Simulation summary

We ran r²SCAN+rVV10 on titanium silicon carbide (0001) (P6₃/mmc)/niobium nitride (101̄1) (P6̄m2) and found that its work of separation is 3.82 J/m^2, its minimum atom–atom distance between film and substrate is 2.58 Å and its work function difference (Ti₃SiC₂ minus NbN) is 1.19 eV.
We ran r²SCAN+rVV10 on TmNiSb(110) (F4̄3m)/gallium arsenide (110) (F4̄3m) and found that its work of separation is 1.39 J/m^2, its minimum atom–atom distance between film and substrate is 2.39 Å and its interface dipole is -0.818 eV.